DFT results

| Crystal | Symmetry | Theory | Average Fe spin magnetic moment within the atomic sphere [Bohr magnetons] |
|---|---|---|---|
| Sc6FeAs2 | P-62m | r²SCAN | 2.25 |